crystal, symmetry, case, experiment, theory, remark, result
monoclinic Ta2NiRh3, C2, -, -, MACE-MPA-0 (machine-learned potential), -, mean atomic volume 14.9 Å³/atom
moganite-type aluminum phosphate, P2/c, -, AlPO4 (phase not stated): static permittivity = 3 (microwave dielectric ceramic), DFT (r2SCAN), -, ε(0) 4.5
orthorhombic C12H16F6O6, P21212, -, -, hybrid DFT (HSE06), -, theoretical minimum vertical gap between the valence and conduction bands 7.12 eV; theoretical fundamental gap including spin–orbit effects 7.07 eV
monoclinic Ba2Pd6CuSi, C2/m, -, -, DFT (r2SCAN), -, plasma frequency 3.29 eV; rms Fermi velocity ⟨v_F²⟩^(1/2) 5.22 ×10⁵ m/s; electrical resistivity times electron MFP 24.3 ×10⁻¹⁶ Ω m²; smallest intraband plasma frequency 2.96 eV; maximum plasma energy ħω_p 3.56 eV; figure of merit ρλ along the optimal transport axis 20.7 ×10⁻¹⁶ Ω m²
"film of zinc sulfide (110) (F-43m) on BST50(110) (I4mm) [perovskite (100)], coincidence cell 2", -, -, -, r2SCAN+rVV10, -, work of separation per unit area 0.593 J/m2; shortest film–substrate distance 2.04 Å; interfacial dipole shift 1.18 eV
tetragonal NaLi10Ca4NbSi4S20, I-42m, -, -, r2SCAN+rVV10, -, magnetization M 0.00 Bohr magnetons per atom
rhombohedral La8GeP3Te4, R-3m, -, -, r2SCAN+rVV10, -, formation energy -1.81 eV/atom
BaSrCa4, F-43m, -, -, DFT (r2SCAN), -, plasma frequency 0.93 eV; rms Fermi velocity ⟨v_F²⟩^(1/2) 2.19 ×10⁵ m/s; electrical resistivity times electron MFP 150 ×10⁻¹⁶ Ω m²; spin polarization of the current 49 %
amorphous Al41Si26Ca24B9 oxide, -, -, -, r2SCAN with HSE06's shift, a learned potential made the glass, theoretical optical band gap (Tauc) 6.268 eV; index of refraction (n) for 633 nm light 1.606
Ag3Zn6Ga2, C2/m, -, -, DFT (r2SCAN), -, average volume of silver atoms by Bader partitioning 17.2 Å³; average volume of zinc atoms by Bader partitioning 15.1 Å³; average volume of gallium atoms by Bader partitioning 18.8 Å³
tetragonal Hf2Ru5GaSi2, P4/mbm, -, -, DFT (r2SCAN), -, avg. Im ε_inter for λ from 800 to 2500 nm 13
hexagonal GaAl2N3, P61, -, -, DD-RSH-CAM with spin-orbit coupling, -, "theoretical DD-RSH-CAM direct–fundamental gap difference Eg,dir − Eg 0.00 eV"
monoclinic CsBiO2, C2/c, electrons, -, r2SCAN+SOC, -, maximum power factor divided by relaxation time at 300 K 9.8 ×10¹⁰ W/(m K² s); maximum power factor divided by relaxation time at 600 K 25 ×10¹⁰ W/(m K² s); maximum power factor divided by relaxation time at 900 K 37 ×10¹⁰ W/(m K² s)
rhombohedral FeRh2In, R-3m, -, -, DFT (PBEsol), not the ground state, density of states N(E) averaged over approximately EF ± 0.4 eV 0.928 states/eV per atom; maximum local spin moment 3.309 Bohr magnetons
orthorhombic ZrSnO4, Cmmm, -, -, "r2SCAN, of the electrons alone, at long wavelengths", -, double refraction 0.148; index of refraction 2.078
orthorhombic CaReO4Cl·2H2O, Cmcm, -, -, DFT (r2SCAN), -, electron Fröhlich parameter αe 5.24; electron polaron stabilization energy 249 meV; electron polaron mass 8.3 m_0; Frohlich coupling strength for holes 16.5; average ħω_LO 44 meV